triclinic WO3 (P-1), (010) surface, ending in 2 O over W2O4, from the bulk band edges / r2SCAN / surface electron affinity 6.0 eV; vs lab value: WO3 (P21/c): surface electron affinity 6.4 eV
PdRa₂O₃ (Immm, No. 71), (001) face, 20.2 Å thick layer / HSE12s (remark: doubtful: this k-mesh is coarse for a metal) / surface electron affinity 1.2 eV
SrSiN₂ (P2₁/c, No. 14), (110) face, outermost layer N, subsurface Si, N and Sr, from the bulk band edges / r2SCAN / surface electron affinity 1.0 eV
IrSc₂O₆ (P4₂/mnm, No. 136), (110) face, outermost layer O, subsurface 2 O, from the bulk band edges / r2SCAN / surface electron affinity 6.4 eV
titanium disulfide (TiS₂) (P6₃/mmc, No. 194), (0001) face, outermost layer S, subsurface Ti, from the bulk band edges / r2SCAN+rVV10 / surface electron affinity 6.0 eV
topaz (Al₂SiO₄F₂), (110) face, outermost layer half a layer of O, subsurface Al, O, O, SiF₂, AlO, AlO, SiF₂, O, O, Al, 2 O and Al, from the bulk band edges / HSE06 / surface electron affinity 0.9 eV
Zn₂SeS (P3m1, No. 156), (101̄0) face, outermost layer ZnS, subsurface ZnSe, from the bulk band edges / r2SCAN / surface electron affinity 3.8 eV
corundum-type gallium oxide, (0001) face, outermost layer Ga, subsurface 3 O, from the bulk band edges / r2SCAN / surface electron affinity 3.5 eV; vs lab value: Ga2O3 (β): surface electron affinity 4 eV (bulk)
BaNd2CoS5 (I4/mcm), (101) surface, ending in half a plane of S over Nd, from the bulk band edges / r2SCAN (remark: 4f levels left out) / surface electron affinity 4.5 eV
CoRuF6 (R-3), (0001) surface, ending in half a plane of Co over 3 F, from the bulk band edges / r2SCAN+U / surface electron affinity 7.0 eV
SrZrO3 (C2/c), (110) surface, 11.1 Å film / r2SCAN+D3(BJ) / surface electron affinity 2.1 eV
NaBr·2H₂O (P2₁/c, No. 14), (100) face, outermost layer 2 H, subsurface Br, from the bulk band edges / r2SCAN+rVV10 / surface electron affinity 1.6 eV
Sn₂MnBa₃O₉ (P3̄m1, No. 164), (0001) face, outermost layer Sn, subsurface BaO₃, from the bulk band edges / r2SCAN+U / surface electron affinity 4.6 eV
Cs2SrV4O12 (P4/mmm), (100) surface, ending in half a plane of CsSr over 4 O, from the bulk band edges / HSE06 / surface electron affinity 1.3 eV
GaInNiF₆ (P312, No. 149), (112̄0) face, outermost layer F, subsurface F and F, from the bulk band edges / HSE06 / surface electron affinity 2.7 eV
Mn₃Co₂O₈ (Pmn2₁, No. 31), (100) face, outermost layer O, subsurface O (out of MnO), Mn (out of MnO) and Co₂MnO₄, from the bulk band edges / r2SCAN+U / surface electron affinity 4.3 eV
CdC6O4Cl2·3H2O (C2/c), (010) surface, ending in 2 H over half a plane of O4H4 and 2 Cl, from the bulk band edges / HSE06 / surface electron affinity 3.8 eV
SnMgCu₂Te₄ (I4̄2m, No. 121), (001) face, outermost layer half a layer of Cu, subsurface 2 Te, from the bulk band edges / HSE06 / surface electron affinity 4.2 eV
AlIn₃O₆ (P6̄m2, No. 187), (112̄0) face, 6.8 Å thick layer / LDA / surface electron affinity 5.3 eV
Ge7Si9 (Pm), (210) surface, ending in Ge7Si9 over Ge7Si9, from the bulk band edges / r2SCAN / surface electron affinity 4.2 eV
As2Se2S (R-3m), (10-17) surface, ending in Se over As, from the bulk band edges / HSE06 / surface electron affinity 4.5 eV
AgLaTeS (R3̄m, No. 166), (0001) face, outermost layer Ag, subsurface Te, from the bulk band edges / HSE06 / surface electron affinity 3.2 eV
Sn₃CdSe₄ (R3̄m, No. 166), (101̄0) face, 6.0 Å thick layer / PBEsol / surface electron affinity 4.7 eV
cubic perovskite KMnF3 (Pm-3m), (210) surface, ending in half a plane of KF over MnF2, from the bulk band edges / r2SCAN+U / surface electron affinity 0.6 eV
Bi2Pt2O7 (Fd-3m), (111) surface, ending in 3 O over O, from the bulk band edges / HSE06 / surface electron affinity 4.7 eV
SrGaAlTe4 (P4/nbm), (100) surface, ending in 2 Te over SrGaAl, from the bulk band edges / HSE06 / surface electron affinity 4.3 eV
Bi₄Au₃La₃ (I4̄3d, No. 220), (100) face, outermost layer LaAu, subsurface 2 Bi, from the bulk band edges / HSE06 / surface electron affinity 3.4 eV
C₁₀H₈N₆Se₂Zn (Cmce, No. 64), (130) face, outermost layer H, subsurface H (out of HSe), C (out of C₄H₂N), C, CH (out of C₄H₂N), H, N, HSe, C₃HN (out of C₄H₂N), N, C, C₂H₂N (out of C₄H₂N), H, N, Zn, N and HSe, from the bulk band edges / r2SCAN+rVV10 / surface electron affinity 3.3 eV
ScLiS₂ (R3̄m, No. 166), (101̄1) face, outermost layer half a layer of Li, subsurface S, from the bulk band edges / HSE06 / surface electron affinity 3.5 eV
barium dititanate (BaTi₂O₅) (C2, No. 5), (100) face, outermost layer O, subsurface TiO, from the bulk band edges / HSE06 / surface electron affinity 3.2 eV
wurtz-stannite GaCd₂AgS₄, (100) face, outermost layer S, subsurface 2 Cd, from the bulk band edges / r2SCAN / surface electron affinity 4.5 eV
Mo₃Zn₂O₈ (P6₃mc, No. 186), (101̄0) face, outermost layer half a layer of O, subsurface O, from the bulk band edges / HSE06 / surface electron affinity 3.4 eV; vs lab value: Mo3Zn2O8 (P63mc): surface electron affinity 4.4 eV (film)